formula  space group  functional  result
Rb (rubidium)  #229  DFT (r2SCAN)  unit-cell volume 189.9 Å³; number of atoms in the cell 2
KSnBi  P63mc  DFT (r2SCAN)  conventional cell volume (6 atoms) 232.8 Å³
AuCuSnTe3  #11  SOGGA  unit cell volume (Z = 2) 295.7 Å³
NbSi2 (niobium disilicide)  #63  DFT (r2SCAN)  volume of the conventional unit cell 180.1 Å³; number of atoms in the cell 12; volume per atom 15.01 Å³
Co2Ni3Al3  Amm2  DFT (PBEsol)  cell volume V (Z = 2) 179.6 Å³
P4Sn3  #176  DFT (PBE)  volume of the conventional unit cell (14 atoms) 423.2 Å³
CoLi2O3  #36  r2SCAN+U  cell volume V (24 atoms) 255.4 Å³; volume per atom 10.64 Å³
HfZnZr4  #123  r2SCAN+SOC  unit cell volume 129.8 Å³; number of formula units Z 1; volume per atom 21.63 Å³
Br6MgPbSn  #102  r2SCAN+rVV10  cell volume 595.1 Å³; number of atoms in the cell 18
Pd5Al3  Cmmm  DFT (LDA)  unit-cell volume (16 atoms) 220.8 Å³
Se4Te3Y4  #12  r2SCAN+rVV10  volume of the unit cell (22 atoms) 651.2 Å³; volume per atom 29.60 Å³
wurtzite gallium nitride  #186  GFN1-xTB (tight binding)  volume of the unit cell 51.83 Å³; number of formula units Z 2
In2Ga2AlSb2As3  Cm  MACE-MPA-0 (machine-learned potential)  unit cell volume 564.7 Å³; number of formula units Z 2
MnBi2Se2Te2  R3m  PBE+D3(BJ)  unit cell volume (hexagonal axes, Z = 3) 584.7 Å³
Bi2CdSn  #225  DFT (LDA)  unit-cell volume 430.1 Å³; number of formula units Z 4
Ba2Bi2Ge  #12  DFT (r2SCAN)  unit cell volume 751.9 Å³; number of formula units Z 4
Li2Na5O16P5  #9  r2SCAN+rVV10  cell volume 1418 Å³; number of atoms in the cell 112; volume per atom 12.66 Å³
Gd8O32RhTa7  #5  DFT (r2SCAN)  unit cell volume (Z = 2) 1211 Å³
AsCd2GaS2  #31  r2SCAN+rVV10  unit cell volume 288.7 Å³; number of formula units Z 2; volume per atom 24.06 Å³
CH2N5Rb  #62  r2SCAN+rVV10  unit-cell volume (Z = 4) 437.8 Å³
Hg5PbS4Se2  #156  PET-OMat-S (machine-learned potential)  volume of the unit cell (12 atoms) 354.5 Å³; volume per atom 29.54 Å³
LaAlO3 (lanthanum aluminate)  #74  SevenNet-0 (machine-learned potential)  unit-cell volume (Z = 4) 222.9 Å³
AgLiMgTe2  #12  PET-OMat-S (machine-learned potential)  unit cell volume 295.0 Å³; number of atoms in the cell 10; volume per atom 29.50 Å³
Ag2NiSn2  #187  PET-OMat-S (machine-learned potential)  conventional cell volume 97.97 Å³; number of atoms in the cell 5; volume per atom 19.59 Å³
AuCu2La  #160  SevenNet-l3i5 (machine-learned potential)  unit-cell volume (hexagonal axes) 245.7 Å³; number of formula units Z 3
Hg2SeTe3Zn2  #160  Stillinger-Weber (force field)  cell volume (hexagonal axes, 24 atoms) 709.6 Å³
Y11NbF36  P1  DFT (r2SCAN)  unit cell volume 549.6 Å³; number of formula units Z 1
C6H4ClN3  #2  r2SCAN+D3(BJ)  conventional cell volume (28 atoms) 291.4 Å³
BaNiO5Tm2  #62  DFT (r2SCAN)  unit-cell volume 470.2 Å³; number of atoms in the cell 36
Co4PtCu  Pmm2  EAM (force field)  cell volume V (6 atoms) 70.09 Å³
HfSi (hafnium monosilicide)  #65  MACE-MPA-0 (machine-learned potential)  unit cell volume (4 atoms) 71.59 Å³; volume per atom 17.90 Å³
B4Pd7Pt  #8  DFT (r2SCAN)  conventional cell volume 306.0 Å³; number of atoms in the cell 24; volume per atom 12.75 Å³